* Ca3InPd3 [Cmcm]: r2SCAN meta-GGA permittivity at 633 nm (ε1) -7.0, permittivity at 633 nm (ε2) 7.2
* Cu4GeP3Sr2 [P-4m2]: r2SCAN meta-GGA permittivity at 633 nm (ε1) 1.1, permittivity at 633 nm (ε2) 6.2
* RuZn4 [I4/m]: r2SCAN meta-GGA permittivity at 633 nm (ε1) 5.0, permittivity at 633 nm (ε2) 21
* GdRh2Si2 [I4/mmm]: r2SCAN meta-GGA permittivity at 633 nm (ε1) -1.6, permittivity at 633 nm (ε2) 16
* Zr2GeSiSe2 [P-4m2]: r2SCAN meta-GGA permittivity at 633 nm (ε1) 11, permittivity at 633 nm (ε2) 12
* C5NbTa2Ti2 [R3m]: r2SCAN meta-GGA permittivity at 633 nm (ε1) 1.4, permittivity at 633 nm (ε2) 9.4
* InMgZr [Amm2]: r2SCAN meta-GGA permittivity at 633 nm (ε1) 3.8, permittivity at 633 nm (ε2) 17
* SrAu4Zn2Al [R-3m]: r2SCAN meta-GGA permittivity at 633 nm (ε1) -7.6, permittivity at 633 nm (ε2) 19
* CoSc6Sn2 [P-62m]: r2SCAN meta-GGA permittivity at 633 nm (ε1) 2.5, permittivity at 633 nm (ε2) 16
* BCoNZr [P4/nmm]: r2SCAN meta-GGA permittivity at 633 nm (ε1) 9.1, permittivity at 633 nm (ε2) 17
* AgPt4Si3Sr2 [P-4m2]: r2SCAN meta-GGA permittivity at 633 nm (ε1) -7.5, permittivity at 633 nm (ε2) 12
* L21 Cu2GaSc: r2SCAN meta-GGA permittivity at 633 nm (ε1) -0.11, permittivity at 633 nm (ε2) 17
* GeIrRhZn [F-43m]: r2SCAN meta-GGA permittivity at 633 nm (ε1) 4.0, permittivity at 633 nm (ε2) 19
* Ni2SnSr [R-3m]: r2SCAN meta-GGA permittivity at 633 nm (ε1) 1.1, permittivity at 633 nm (ε2) 9.7
* CdSr [Pm-3m]: r2SCAN meta-GGA permittivity at 633 nm (ε1) -6.1, permittivity at 633 nm (ε2) 12
* Nb2Rh5Si [Pbam]: r2SCAN meta-GGA permittivity at 633 nm (ε1) 18, permittivity at 633 nm (ε2) 29
* Ti3Rh2Zn3 [P-62m]: r2SCAN meta-GGA permittivity at 633 nm (ε1) -3.2, permittivity at 633 nm (ε2) 28
* SrPd5Sn3 [Cmcm]: r2SCAN meta-GGA permittivity at 633 nm (ε1) -7.1, permittivity at 633 nm (ε2) 14
* Ti3CuAl2C [Fd-3m]: r2SCAN meta-GGA permittivity at 633 nm (ε1) 2.2, permittivity at 633 nm (ε2) 21
* NiPPt [P21/m]: r2SCAN meta-GGA permittivity at 633 nm (ε1) -1.5, permittivity at 633 nm (ε2) 18
* Ni2FeAl [Fm-3m]: r2SCAN meta-GGA permittivity at 633 nm (ε1) 4.2, permittivity at 633 nm (ε2) 20
* LiEu2Ge3 [Pnnm]: r2SCAN meta-GGA permittivity at 633 nm (ε1) 8.8, permittivity at 633 nm (ε2) 12
* La2Rh2Sb [P4/mbm]: r2SCAN meta-GGA permittivity at 633 nm (ε1) 1.1, permittivity at 633 nm (ε2) 21
* C2S2Ti3Zr [P3m1]: r2SCAN meta-GGA permittivity at 633 nm (ε1) 0.62, permittivity at 633 nm (ε2) 13